Simulation summary

According to PBE, zinc-blende nickel oxide has a unit-cell volume of 90.14 Å³ and a number of atoms in the cell of 8.